Calculated properties

- LiRuAl$_2$ (space group Fm$\bar{3}$m): r²SCAN conventional cell volume 214.9 Å³, number of atoms in the cell 16, volume per atom 13.43 Å³
- PbGe4S5 (space group I4/mmm): PBE conventional cell volume 444.0 Å³, number of atoms in the cell 20, volume per atom 22.20 Å³
- Mg$_2$WGeO$_6$ (space group R3): PBE conventional cell volume (hexagonal axes) 342.9 Å³, number of atoms in the cell 30
- rhombohedral GeSe: r2SCAN+rVV10 conventional cell volume (hexagonal axes) 137.6 Å³, number of formula units Z 3
- Sr2Bi2O4BrCl (space group Amm2): PBE conventional cell volume (20 atoms) 431.6 Å³
- Cd$_2$Sn$_2$AsBiSb$_2$ (space group C2): PET-MAD-S 1.6 (machine-learned potential) conventional cell volume 541.8 Å³, number of formula units Z 2
- AlN: rVV10 conventional cell volume (Z = 2) 42.92 Å³
- K$_2$PBr$_5$ (space group C2): PBEsol conventional cell volume 628.8 Å³, number of atoms in the cell 16, volume per atom 39.30 Å³
- Mg3CdTe4 (space group P-43m): r2SCAN+rVV10 conventional cell volume 269.4 Å³, number of formula units Z 1
- La$_{12}$CuMg$_5$Pt$_5$TaO$_{36}$ (space group P$\bar{1}$): r²SCAN conventional cell volume 754.8 Å³, number of atoms in the cell 60
- RbAlTh$_2$Ti$_2$O$_{10}$ (space group P2$_1$/c): PBEsol conventional cell volume (32 atoms) 423.7 Å³
- ordered Cd$_{0.6}$Hg$_{0.2}$Zn$_{0.2}$S (space group R3m): r²SCAN conventional cell volume (hexagonal axes) 731.2 Å³, number of atoms in the cell 30
- BaBiAs$_2$ (space group C2/m): r2SCAN+rVV10 conventional cell volume 488.2 Å³, number of formula units Z 4
- Mo$_2$Nb$_2$CN$_3$ (space group Pmm2): vdW-DF-cx conventional cell volume 83.58 Å³, number of atoms in the cell 8
- alpha-Ti (space group P6$_3$/mmc): PBE conventional cell volume 34.69 Å³, number of atoms in the cell 2
- Pb$_2$Bi$_2$Cu$_2$O$_4$TeSe (space group P4mm): r2SCAN+rVV10 conventional cell volume 223.9 Å³, number of atoms in the cell 12
- β-quartz SiO$_2$: MACE-MPA-0 (machine-learned potential) conventional cell volume 125.9 Å³, number of formula units Z 3, volume per atom 13.98 Å³
- MgYAu2 (space group Fm-3m): LDA conventional cell volume 310.9 Å³, number of formula units Z 4
- CrPdAu$_2$ (space group P4/mmm): r²SCAN conventional cell volume (4 atoms) 64.69 Å³, volume per atom 16.17 Å³
- MgZn5Se6 (space group P3m1): CHGNet 0.3.0 (machine-learned potential) conventional cell volume (12 atoms) 290.6 Å³
- Fe$_2$PdO$_4$ (space group I4$_1$/amd): r2SCAN+U conventional cell volume (Z = 4) 321.7 Å³, volume per atom 11.49 Å³
- cubic CeO$_2$: r²SCAN conventional cell volume 160.5 Å³, number of atoms in the cell 12
- Ca2LaGeS4Cl3 (space group Cmc21): r²SCAN conventional cell volume (44 atoms) 1041 Å³
- Li$_2$MgPbSe$_3$S (space group P1): r²SCAN conventional cell volume (8 atoms) 204.4 Å³, volume per atom 25.55 Å³